Calculated properties

1. scheelite-type HfSiO4 (I41/a): DFT-r2SCAN electron self-trapping energy 0.71 eV, electron polaron level below the CBM 1.63 eV, self-trapping energy EST of an electron polaron on a metal or metalloid atom 0.71 eV